Computed values

Task: estimate the PBE result for hexagonal ScCuGe (space group P63mc).
Answer: cell volume V 99.60 Å³, number of formula units Z 2 and volume per atom 16.60 Å³

Q: What does PBEsol give for rhombohedral Li2TlAsI6 (space group R-3)?
A: The cell volume V (hexagonal axes, Z = 3) is 1077 Å³ and the volume per atom is 35.89 Å³.